When hole carriers in orthorhombic BaYAuSe3 [Cmcm] is calculated with r2SCAN + spin-orbit coupling, the maximum power factor per unit relaxation time (PF/τ) for Seebeck magnitudes ≥ 100 μV/K at 300 K is 3.3 ×10¹⁰ W/(m K² s).
We ran r²SCAN on orthorhombic V2WSi6 [C222] and found that its electron-phonon coupling strength λ is 0.312 and its average distance an electron travels between collisions at 300 K is 6.439 nm.
When Sr2RhInN [P4/mmm] is calculated with r²SCAN, the ε2^inter(3 eV) is 4.6 and the ε2^inter(5 eV) is 4.7.
When tetragonal CrSnIrO6 [P4_2nm] is calculated with r2SCAN+U, the mean Bader charge on chromium atoms is 1.97 e, the mean Bader charge on tin atoms is 2.60 e, the mean Bader charge on iridium atoms is 2.07 e and the mean Bader charge on oxygen atoms is -1.11 e.
We ran r2SCAN+rVV10 on Ba2Au2AsP [P-6m2] and found that its density of states at the Fermi level is 0.060 per eV per atom.
When a (011)-oriented surface of triclinic Ba4ZrN4 [P-1] is calculated with r²SCAN, the E_surf is 0.5 J/m^2.
When tetragonal Y8Ge5Se [I-4] is calculated with r²SCAN, the compression modulus is 71 GPa.
When rhombohedral Rh2Te3 [R-3c] is calculated with r²SCAN, the enthalpy of formation is -0.4 eV/atom.
We ran r2SCAN+rVV10 on hexagonal Y5C2Te3 [P-6m2] (species: Al, start: crystal) (remark: the crystal is unstable) and found that its energy liberated by reaction with solid Al is 0.82 eV per Al atom.
We ran r²SCAN on Y2Co4Ge3P [P4mm] and found that its density of states at the Fermi level is 0.45 per eV per atom.
We ran RPA+ on r2SCAN's orbitals on Cr_i diffusion in ZnSe (zinc selenide) (zinc-blende, q = +1, unpaired electrons: 5) (remark: this method missed its lab check) and found that its activation energy for 3D migration is 0.41 eV.
We ran r²SCAN on orthorhombic MgGaRhO4 [Imma] (at T = 600 K) and found that its cubic-to-harmonic force ratio in percent at classical thermal displacements is 22, its four-phonon share of heat-carrying phonon scattering in per cent is 6 and its coherences' conductivity κC as a percentage of total lattice thermal conductivity is 2.
When K2TlUBr8 [P2/m] is calculated with r2SCAN+U, the Tl spin moment magnitude (with SOC) is 0.19 μB and the U spin moment magnitude (with SOC) is 1.81 μB.
We ran GGA-PBEsol on CsYTeSe [R3m] (remark: without LO-TO splitting) and found that its maximum zone-center phonon frequency (no LO-TO splitting) is 191 cm-1.
When NaMn(CO3)(PO4) [P21] is calculated with HSE, the calculated bandgap is 3.5 eV.
When cubic PdAu2Bi [F-43m] is calculated with r²SCAN, the minimum Au–Au interatomic distance is 2.93 Å, the Pd–Au nearest-neighbor distance is 2.93 Å and the Pd–Bi nearest-neighbor distance is 2.93 Å.
When cubic Na3Cd4F12 [Im-3] is calculated with r²SCAN, the R at λ = 450 nm is 1 %, the R at λ = 550 nm is 0.0 %, the R at λ = 633 nm is 3 % and the R at λ = 650 nm is 5 %.
When monoclinic BaZr2O5 [C2/m] is calculated with r²SCAN, the energy spacing of the two uppermost valence bands is 0.31 eV.
When the (110) surface of Mg2CoRh5B2 [P4/mbm] (ending in half a plane of Co over MgRh2) is calculated with r²SCAN, the m_loc of the uppermost Co sites is 2.27 μB.
We ran r²SCAN on monoclinic BaI2·2H2O [C2/c] and found that its Ba a-axis RMS displacement at 298 K is 0.155 Å, its rms vibrational amplitude of Ba in the b direction at 298 K is 0.139 Å, its rms displacement of Ba along c at 298 K is 0.129 Å, its O a-axis RMS displacement at 298 K is 0.154 Å, its rms vibrational amplitude of O in the b direction at 298 K is 0.150 Å and its rms displacement of O along c at 298 K is 0.159 Å.
We ran r²SCAN on tetragonal TiAu2In [P4/mmm] and found that its enthalpy of formation is -0.4 eV/atom.
We ran r2SCAN+U+rVV10 on O1-NiO2 [P-3m1] (at 300 K) and found that its cubic-to-harmonic force ratio in percent at classical thermal displacements is 11, its four-phonon share of heat-carrying phonon scattering in per cent is 3 and its coherences' conductivity κC as a percentage of total lattice thermal conductivity is 0.00.
We ran r²SCAN on Nb4SiSe8 [R3m] and found that its E_above_hull is 62 meV/atom, its cohesive energy (E_coh) is 4.78 eV/atom and its volumetric mass density is 5.97 g/cm³.
We ran r²SCAN on hexagonal Zr4InGeC2 [P-6m2] and found that its σ_abs/V for a small spherical nanoparticle in water at λ = 400–700 nm is 16 μm²/μm³ and its σ_abs/V for a small spherical nanoparticle in water at λ = 700–1350 nm is 5.3 μm²/μm³.